DFT results

We ran DFT-HSE06 on Ni(AsF<sub>6</sub>)<sub>2</sub> (P-1) and found that its computed band gap is 6.3 eV.
When GaNbO<sub>4</sub> (Cmcm) is calculated with DFT-PBEsol, the static dielectric constant is 10.
When Cu3Zn2 (C2/m) is calculated with DFT-r2SCAN, the Cu 3d orbital occupancy per atom is 9.8, the Cu 3d-band center vs. E<sub>F</sub> (occupied states) is -3.28 eV, the Zn 3d orbital occupancy per atom is 10 and the Zn 3d-band center vs. E<sub>F</sub> (occupied states) is -7.77 eV.
When Y<sub>4</sub>PtAu<sub>3</sub> (Pmm2) is calculated with DFT-r2SCAN, the mean net atomic charge of Y from Bader analysis is 1.74 e, the mean net atomic charge of Pt from Bader analysis is -1.90 e and the mean net atomic charge of Au from Bader analysis is -1.69 e.
When La3GeSi (Pmmn) is calculated with DFT-r2SCAN, the second-order elastic constant C<sub>11</sub> is 110 GPa, the second-order elastic constant C<sub>12</sub> is 41.7 GPa, the second-order elastic constant C<sub>13</sub> is 43.4 GPa, the second-order elastic constant C<sub>22</sub> is 46.3 GPa, the second-order elastic constant C<sub>23</sub> is 28.8 GPa and the second-order elastic constant C<sub>33</sub> is 114 GPa.
When Bi2CuTaO6 (P21/c) is calculated with r2SCAN with spin–orbit coupling, the spin-orbit-induced spin splitting in the valence band is 0.00 meV, the k-linear spin-splitting coefficient of the valence band is 0.00 eV Å, the conduction band spin-splitting energy is 0.00 meV and the conduction-band spin-splitting coefficient α is 0.00 eV Å.
When Rb2IrF6 (P-3m1) is calculated with DFT-r2SCAN, the hull distance is 0.0 meV atom⁻¹, the cohesive energy (E<sub>coh</sub>) is 3.98 eV atom⁻¹, the calculated density is 5.42 g/cm^3, the ΔE<sub>f</sub> with SOC is -2.461 eV atom⁻¹ and the binding energy per atom relative to free atoms (SOC included) is 3.92 eV atom⁻¹.
When Tl<sub>5</sub>TaS<sub>4</sub>Cl<sub>2</sub> (Amm2) is calculated with DFT-HSE06, the computed minimum direct energy gap is 2.51 eV, the computed band-gap energy (incl. SOC) is 2.10 eV and the computed smallest direct gap including spin–orbit coupling (SOC) is 2.34 eV.
When a (101) slab of CaFe<sub>2</sub>O<sub>4</sub> (Pnma) (outermost layer O (out of FeO), subsurface O, Fe (out of FeO) and Ca, from the bulk band edges) is calculated with DFT-HSE06, the surface electron affinity is 4.5 eV.
When HfGe<sub>2</sub>SiO<sub>8</sub> (I-4m2) is calculated with DFT-PBEsol, the lowest optical phonon frequency at Γ (imaginary shown as negative) is 107.3 cm⁻¹, the ε<sub>∞</sub> (isotropic average) is 4.650, the c-axis lattice thermal conductivity at 300 K is 2.136 W/(m K) and the long-wavelength index of refraction (isotropic average) is 2.156.
When a tantalum-on-calcium antisite defect (Ta<sub>Ca</sub>) in Ca<sub>2</sub>Ta<sub>2</sub>O<sub>7</sub> (C2/m) is calculated with r2SCAN with HSE06 band edges, the photoluminescence linewidth at 300 K for recombination of a valence-band hole with the defect in charge state +2 is 0.70 eV.
We ran DFT-HSE06 on Rb<sub>11</sub>O<sub>5</sub>Br (C2/m) and found that its computed band gap is 1.6 eV.
When Ir2Cu2Zn3 (P-1) is calculated with DFT-r2SCAN, the density of states at the Fermi energy including spin-orbit interaction is 0.44 per eV per atom and the binding energy per atom relative to free atoms (SOC included) is 3.68 eV atom⁻¹.
When electrons in LaBi5O9 (Cm) is calculated with HSE06 with spin–orbit coupling, the thermopower at 300 K for a doping level of 1e+18 cm⁻³ is -568 μV K⁻¹, the thermopower at 300 K for a doping level of 1e+19 cm⁻³ is -370 μV K⁻¹, the thermopower at 300 K for a doping level of 1e+20 cm⁻³ is -175 μV K⁻¹ and the thermopower at 300 K for a doping level of 1e+21 cm⁻³ is -34 μV K⁻¹.
When holes in La2Al4O9 (Pbam) is calculated with r2SCAN with spin–orbit coupling (remark: The holes are so heavy that they may hop rather than move in bands, which the calculation assumes), the maximum power factor per unit relaxation time (PF/τ) at 300 K is 12 ×10¹⁰ W/(m K² s), the maximum power factor per unit relaxation time (PF/τ) at 600 K is 11 ×10¹⁰ W/(m K² s) and the maximum power factor per unit relaxation time (PF/τ) at 900 K is 12 ×10¹⁰ W/(m K² s).
When valence-band holes in MgZnSe<sub>2</sub> (P3m1) is calculated with r2SCAN with spin–orbit coupling, the maximum power factor per unit relaxation time (PF/τ) at 300 K is 6.9 ×10¹⁰ W/(m K² s), the maximum power factor per unit relaxation time (PF/τ) at 600 K is 19 ×10¹⁰ W/(m K² s) and the maximum power factor per unit relaxation time (PF/τ) at 900 K is 36 ×10¹⁰ W/(m K² s).
We ran DFT-r2SCAN on In<sub>4</sub>AlAsSb<sub>4</sub> (R3m) and found that its density of states within about 0.2 eV of the Fermi energy is 0.034 states/eV per atom.
When CeNpN<sub>2</sub>Te (I4mm) is calculated with DFT-r2SCAN, the electron density-of-states effective mass is 24 m0, the conduction-band effective DOS at 300 K is 3e+21 per cm³, the ΔE to next CB (same spin) is 0.00 eV, the hole effective mass m<sub>p</sub>* is 3.5 m0, the density of states effective mass of holes is 3.4 m0 and the valence band effective density of states N<sub>v</sub> at 300 K is 1.5e+20 per cm³.
We ran DFT-r2SCAN on Hf<sub>2</sub>Rh<sub>3</sub>Ir<sub>3</sub> (Pmmm) and found that its G is 147 GPa, its Young's modulus (Y) is 373 GPa, its lateral contraction ratio ν is 0.27, its calculated density is 17 g/cm^3, its modulus of hydrostatic compression is 269 GPa and its universal anisotropy is 0.54.
We ran TM on a (001) film of Ba3Au2Ge4 (about 9 Å thick (on the ordered crystal's own axes), with Ca for the outermost Ba) and found that its E<sub>vac</sub> − E<sub>F</sub> is 3.9 eV.
When Ti<sub>3</sub>C<sub>2</sub>N (Immm) is calculated with DFT-r2SCAN, the plasma energy ħω_p is 5.4 eV, the v<sub>F</sub>,rms is 0.67 ×10⁶ m/s, the sum of the spin-up and spin-down DOS at the Fermi energy is 0.25 per eV per atom, the electron-phonon coupling strength is 0.38, the transport electron-phonon coupling constant is 0.47 and the phonon energy at which the cumulative transport electron-phonon coupling reaches half its total is 44 meV.
We ran DFT-r2SCAN on SmZnSn (P6<sub>3</sub>/mmc) and found that its formation energy from the elements is -0.7 eV atom⁻¹.
We ran DFT-r2SCAN on SrP<sub>2</sub>O<sub>6</sub> (P2<sub>1</sub>/c) and found that its V<sub>zz</sub> at the Sr nucleus is -5.60 ×10²¹ V/m², its electric field gradient asymmetry η at the strontium nucleus is 0.84, its absolute value of the nuclear quadrupole coupling constant of strontium is 41.3 MHz and its highest NQR transition frequency for Sr is 6.47 MHz.
We ran r2SCAN+rVV10 on BaAu<sub>2</sub>BiSb (P2<sub>1</sub>/m) and found that its bare Drude plasma energy is 3.77 eV, its minimum unscreened plasma energy over polarizations is 2.23 eV, its lowest bulk plasmon energy is 10.93 eV, its solar absorptivity of the opaque material is 46 %, its VLT (10 nm film) is 29 % and its width of the energy range where the principal components of Re ε differ in sign is 0.00 eV.
We ran r2SCAN with spin–orbit coupling on valence-band holes in Ca<sub>4</sub>(CN<sub>2</sub>)N<sub>2</sub> (Pnma) and found that its thermopower at 900 K for a doping level of 1e+18 cm⁻³ is 802 μV K⁻¹, its thermopower at 900 K for a doping level of 1e+19 cm⁻³ is 604 μV K⁻¹, its thermopower at 900 K for a doping level of 1e+20 cm⁻³ is 406 μV K⁻¹ and its thermopower at 900 K for a doping level of 1e+21 cm⁻³ is 208 μV K⁻¹.
We ran r2SCAN with HSE06 band edges on a native oxygen interstitial (O<sub>i</sub>) in Mg<sub>6</sub>SnO<sub>8</sub> (Fm-3m) (growth conditions most conducive to defect formation) (remark: further charges may be stable; The perfect crystal gains by a distortion that a defect or a carrier set off in another calculation, so it is probably unstable at 0 K, and these numbers are for the undistorted form) and found that its formation energy (E<sub>F</sub> = E<sub>g</sub>/2) is 3.05 eV.
When Rb<sub>4</sub>Pm<sub>3</sub>TmS<sub>8</sub> (R-3m) is calculated with r2SCAN+rVV10 shifted to the HSE06 gap (remark: 4f levels left out), the direct absorption onset at α = 1 μm⁻¹ is 3.60 eV, the computed blueshift of the absorption onset from the bandgap is 0.49 eV, the direct absorption onset at α = 10 μm⁻¹ is 3.76 eV, the α<sub>dir</sub>(589 nm) is 0.00 per μm and the theoretical maximum power conversion efficiency of a 0.5 μm thick solar cell from direct absorption is 0.9 %.
When the (110) surface of V(PO4)F (C2/c) (ending in half a plane of V over O, from the bulk band edges) is calculated with DFT-HSE06, the surface ionisation energy is 9.8 eV.
When C14 Laves phase TmTc₂ is calculated with DFT-r2SCAN, the free-carrier plasma frequency is 4.05 eV, the √⟨v_F²⟩ is 3.07 ×10⁵ m/s, the ρλ is 11.0 ×10⁻¹⁶ Ω m², the minimum plasma frequency is 3.73 eV, the ħω_p (max) is 4.20 eV and the resistivity–mean free path product along the best axis is 10.5 ×10⁻¹⁶ Ω m².
We ran DFT-r2SCAN on BaLaMg2 (P4/mmm) and found that its normalized volume derivative of the magnetic moment, (V/M)(dM/dV) is 0.60 and its modulus of hydrostatic compression is 23.4 GPa.
When Y<sub>6</sub>IrS<sub>4</sub> (Cmcm) is calculated with DFT-r2SCAN, the net spin moment μ<sub>S</sub> from a spin-orbit calculation is 0.53 μB per formula unit.
We ran DFT-r2SCAN on Y<sub>2</sub>RuIrGe<sub>2</sub> (Pmc2<sub>1</sub>) and found that its Bader volume averaged over Y sites is 14.8 Å^3, its Bader volume averaged over Ru sites is 21.5 Å^3, its Bader volume averaged over Ir sites is 24.4 Å^3 and its Bader volume averaged over Ge sites is 18.2 Å^3.